Formula; Space group; Functional; Result
AgScZrS4; Imma; DFT-r2SCAN; "rms displacement at 298 K (Zr, a) 0.094 Å; rms displacement at 298 K (Zr, b) 0.114 Å; rms displacement at 298 K (Zr, c) 0.098 Å; rms displacement at 298 K (S, a) 0.096 Å; rms displacement at 298 K (S, b) 0.100 Å; rms displacement at 298 K (S, c) 0.095 Å"
O3-NaScO₂; -; DFT-r2SCAN; "rms displacement at 298 K (Na, c) 0.086 Å; rms displacement at 298 K (Na, perpendicular to c) 0.098 Å; rms displacement at 298 K (Sc, c) 0.072 Å; rms displacement at 298 K (Sc, perpendicular to c) 0.058 Å; rms displacement at 298 K (O, c) 0.073 Å; rms displacement at 298 K (O, perpendicular to c) 0.069 Å"
Ba₂FeSbS₅; No. 62; r²SCAN+rVV10; "rms displacement at 298 K (Ba, a) 0.110 Å; rms displacement at 298 K (Ba, b) 0.102 Å; rms displacement at 298 K (Ba, c) 0.113 Å; rms displacement at 298 K (Fe, a) 0.101 Å; rms displacement at 298 K (Fe, b) 0.102 Å; rms displacement at 298 K (Fe, c) 0.100 Å"
Li₂TeO₃; No. 15; r²SCAN+rVV10; "rms displacement at 298 K (O, a) 0.107 Å; rms displacement at 298 K (O, b) 0.095 Å; rms displacement at 298 K (O, c) 0.129 Å"
Li4As2O7; P-1; DFT-r2SCAN; "rms displacement at 298 K (O, a) 0.105 Å; rms displacement at 298 K (O, b) 0.107 Å; rms displacement at 298 K (O, c) 0.102 Å"
Mg₃MnTe₄; No. 31; r²SCAN+rVV10; "rms displacement at 298 K (Mg, a) 0.143 Å; rms displacement at 298 K (Mg, b) 0.144 Å; rms displacement at 298 K (Mg, c) 0.147 Å; rms displacement at 298 K (Mn, a) 0.141 Å; rms displacement at 298 K (Mn, b) 0.140 Å; rms displacement at 298 K (Mn, c) 0.143 Å"
2H-YCuO₂; No. 194; DFT-r2SCAN; "rms displacement at 298 K (Y, c) 0.107 Å; rms displacement at 298 K (Y, perpendicular to c) 0.067 Å; rms displacement at 298 K (Cu, c) 0.074 Å; rms displacement at 298 K (Cu, perpendicular to c) 0.129 Å; rms displacement at 298 K (O, c) 0.079 Å; rms displacement at 298 K (O, perpendicular to c) 0.089 Å"
Pt3In2; P63/mmc; DFT-r2SCAN; "rms displacement at 298 K (Pt, c) 0.078 Å; rms displacement at 298 K (Pt, perpendicular to c) 0.074 Å; rms displacement at 298 K (In, c) 0.080 Å; rms displacement at 298 K (In, perpendicular to c) 0.082 Å"
Ba₃MgTa₂O₉; No. 164; DFT-r2SCAN; "rms displacement at 298 K (Ba, c) 0.075 Å; rms displacement at 298 K (Ba, perpendicular to c) 0.075 Å; rms displacement at 298 K (Mg, c) 0.072 Å; rms displacement at 298 K (Mg, perpendicular to c) 0.071 Å; rms displacement at 298 K (Ta, c) 0.051 Å; rms displacement at 298 K (Ta, perpendicular to c) 0.054 Å"
LaRu₂Al₂B; No. 123; DFT-r2SCAN; "rms displacement at 298 K (B, c) 0.090 Å; rms displacement at 298 K (B, perpendicular to c) 0.065 Å"
maleevite (BaSi₂B₂O₈); -; DFT-r2SCAN; "rms displacement at 298 K (B, a) 0.071 Å; rms displacement at 298 K (B, b) 0.068 Å; rms displacement at 298 K (B, c) 0.068 Å; rms displacement at 298 K (O, a) 0.084 Å; rms displacement at 298 K (O, b) 0.081 Å; rms displacement at 298 K (O, c) 0.084 Å"
Ca₃AlN₃; No. 14; DFT-r2SCAN; "rms displacement at 298 K (N, a) 0.084 Å; rms displacement at 298 K (N, b) 0.084 Å; rms displacement at 298 K (N, c) 0.090 Å"
Ca₃SiO; No. 62; DFT-r2SCAN; "rms displacement at 298 K (Ca, a) 0.112 Å; rms displacement at 298 K (Ca, b) 0.109 Å; rms displacement at 298 K (Ca, c) 0.108 Å; rms displacement at 298 K (Si, a) 0.096 Å; rms displacement at 298 K (Si, b) 0.095 Å; rms displacement at 298 K (Si, c) 0.095 Å"
aragonite-type SrCO₃; -; DFT-r2SCAN; "rms displacement at 298 K (O, a) 0.121 Å; rms displacement at 298 K (O, b) 0.095 Å; rms displacement at 298 K (O, c) 0.099 Å"
SrCaY4S8; R3m; r²SCAN+rVV10; "rms displacement at 298 K (Sr, c) 0.099 Å; rms displacement at 298 K (Sr, perpendicular to c) 0.127 Å; rms displacement at 298 K (Ca, c) 0.115 Å; rms displacement at 298 K (Ca, perpendicular to c) 0.113 Å; rms displacement at 298 K (Y, c) 0.111 Å; rms displacement at 298 K (Y, perpendicular to c) 0.102 Å"
ZnGeSe2; P3m1; r²SCAN+rVV10; "rms displacement at 298 K (Zn, c) 0.119 Å; rms displacement at 298 K (Zn, perpendicular to c) 0.110 Å; rms displacement at 298 K (Ge, c) 0.114 Å; rms displacement at 298 K (Ge, perpendicular to c) 0.122 Å; rms displacement at 298 K (Se, c) 0.108 Å; rms displacement at 298 K (Se, perpendicular to c) 0.102 Å"
Ca₂AlGeP; No. 11; DFT-r2SCAN; "rms displacement at 298 K (Ca, a) 0.140 Å; rms displacement at 298 K (Ca, b) 0.105 Å; rms displacement at 298 K (Ca, c) 0.105 Å; rms displacement at 298 K (Al, a) 0.100 Å; rms displacement at 298 K (Al, b) 0.100 Å; rms displacement at 298 K (Al, c) 0.105 Å"
LiSrCoF₆; No. 14; r²SCAN+U; "rms displacement at 298 K (Co, a) 0.085 Å; rms displacement at 298 K (Co, b) 0.091 Å; rms displacement at 298 K (Co, c) 0.094 Å; rms displacement at 298 K (F, a) 0.122 Å; rms displacement at 298 K (F, b) 0.122 Å; rms displacement at 298 K (F, c) 0.133 Å"
beta-NbON; -; DFT-r2SCAN; "rms displacement at 298 K (Nb, a) 0.050 Å; rms displacement at 298 K (Nb, b) 0.049 Å; rms displacement at 298 K (Nb, c) 0.049 Å; rms displacement at 298 K (O, a) 0.065 Å; rms displacement at 298 K (O, b) 0.074 Å; rms displacement at 298 K (O, c) 0.073 Å"
Eu(SCN)₂; No. 15; DFT-r2SCAN; "rms displacement at 298 K (Eu, a) 0.122 Å; rms displacement at 298 K (Eu, b) 0.108 Å; rms displacement at 298 K (Eu, c) 0.111 Å; rms displacement at 298 K (C, a) 0.128 Å; rms displacement at 298 K (C, b) 0.115 Å; rms displacement at 298 K (C, c) 0.122 Å"
CaPd2As2; I4/mmm; DFT-r2SCAN; "rms displacement at 298 K (Ca, c) 0.110 Å; rms displacement at 298 K (Ca, perpendicular to c) 0.110 Å; rms displacement at 298 K (Pd, c) 0.133 Å; rms displacement at 298 K (Pd, perpendicular to c) 0.125 Å; rms displacement at 298 K (As, c) 0.096 Å; rms displacement at 298 K (As, perpendicular to c) 0.108 Å"
Tl2PbCu(NO2)6; Fmmm; DFT-r2SCAN; "rms displacement at 298 K (Cu, a) 0.099 Å; rms displacement at 298 K (Cu, b) 0.108 Å; rms displacement at 298 K (Cu, c) 0.139 Å; rms displacement at 298 K (N, a) 0.134 Å; rms displacement at 298 K (N, b) 0.128 Å; rms displacement at 298 K (N, c) 0.133 Å"
orthorhombic CaBi₂Ta₂O₉; -; DFT-r2SCAN; "rms displacement at 298 K (Ca, a) 0.082 Å; rms displacement at 298 K (Ca, b) 0.078 Å; rms displacement at 298 K (Ca, c) 0.079 Å; rms displacement at 298 K (Bi, a) 0.089 Å; rms displacement at 298 K (Bi, b) 0.085 Å; rms displacement at 298 K (Bi, c) 0.092 Å"
NASICON-type BaTi₄(PO₄)₆; -; DFT-r2SCAN; "rms displacement at 298 K (O, c) 0.097 Å; rms displacement at 298 K (O, perpendicular to c) 0.100 Å"
stannite CuZn₂GaSe₄; -; DFT-r2SCAN; "rms displacement at 298 K (Se, c) 0.094 Å; rms displacement at 298 K (Se, perpendicular to c) 0.094 Å"
Ga₂TeSe₂; No. 9; r²SCAN+rVV10; "rms displacement at 298 K (Ga, a) 0.113 Å; rms displacement at 298 K (Ga, b) 0.114 Å; rms displacement at 298 K (Ga, c) 0.111 Å; rms displacement at 298 K (Te, a) 0.113 Å; rms displacement at 298 K (Te, b) 0.107 Å; rms displacement at 298 K (Te, c) 0.102 Å"
YIrAl; No. 62; DFT-r2SCAN; "rms displacement at 298 K (Al, a) 0.086 Å; rms displacement at 298 K (Al, b) 0.085 Å; rms displacement at 298 K (Al, c) 0.080 Å"
CuPtO₂; No. 53; DFT-r2SCAN; "rms displacement at 298 K (Cu, a) 0.064 Å; rms displacement at 298 K (Cu, b) 0.084 Å; rms displacement at 298 K (Cu, c) 0.084 Å; rms displacement at 298 K (Pt, a) 0.055 Å; rms displacement at 298 K (Pt, b) 0.065 Å; rms displacement at 298 K (Pt, c) 0.063 Å"